When Cd2Zn2TeSe3 in C2 is calculated with HSE06, the calculated minimum direct band gap is 1.78 eV. We ran HSE06 on Rb5Ti2F12 in P1 and found that its calculated minimum direct band gap is 1.49 eV. When C18H12Br5Fe2N6S6 in R3 is calculated with HSE06, the calculated minimum direct band gap is 2.41 eV. When α-RuI₃ in R3̄ is calculated with HSE06, the calculated minimum direct band gap is 0.98 eV.